Simulation summary

r2SCAN+rVV10 run on Sc5Co2Bi in P4/mmm, No. 123 finished: average volume per atom = 19.7 Å³ per atom
r2SCAN + spin-orbit coupling run on ZnSb2 in P21/c, No. 14 (remark: The undoped crystal's own electrons and holes change the coefficient by 10 μV/K or more up to 10¹⁸ per cm³ at 600 K and up to 10¹⁹ at 900 K, and the second set's often at heavier doping and lower temperature too. Those values hang on the gap, and on giving electrons and holes the same relaxation time. r2SCAN usually makes a gap too narrow. HSE06 gives these bands a gap of 0.80 eV) finished: intrinsic Seebeck coefficient along the direction of highest electrical conductivity at room temperature = 118 μV K⁻¹, intrinsic Seebeck coefficient along the direction of highest electrical conductivity at 600 K = 71 μV K⁻¹, intrinsic Seebeck coefficient along the direction of highest electrical conductivity at 900 K = 37 μV K⁻¹, Seebeck coefficient S of the undoped material at room temperature along the axis of second-highest conductivity = -117 μV K⁻¹, Seebeck coefficient S of the undoped material at 600 K along the axis of second-highest conductivity = 55 μV K⁻¹, Seebeck coefficient S of the undoped material at 900 K along the axis of second-highest conductivity = 81 μV K⁻¹
PET-OMat-S (machine-learned potential) run on MgSc2Pd3 in P4/mmm, No. 123, +2.4% [110] uniaxial strain finished: lowest optical phonon frequency at Γ (imaginary shown as negative) = 74.61 cm⁻¹
r2SCAN+rVV10 run on C32H28Cu2N4O12 in P-1, No. 2 finished: electric field gradient (EFG) Vzz at copper nuclei = -10.6 ×10²¹ V/m², electric field gradient asymmetry η at the copper nucleus = 0.13, size of the Cu NMR quadrupolar coupling CQ = 56.4 MHz, highest zero-field quadrupole resonance frequency of the Cu nuclei = 28.3 MHz
r²SCAN run on Sc3RhC4 in C2/m, (010) surface finished: surface energy γ = 1.93 J/m²
HSE06 run on Mg2SnGeO6 in C2/m, No. 12 finished: calculated minimum direct band gap = 4.217 eV
r2SCAN+rVV10 run on ScAl3N4 (010) [wurtzite (11-20)]/rhombohedral Ga2O3 (01-12) interface finished: ideal work of separation = 3.38 J/m², shortest nearest-neighbour distance across the interface = 1.82 Å, interface dipole barrier = -0.99 eV
r²SCAN run on Tl2InH3F6 in C2/m finished: calculated E_gap = 2.82 eV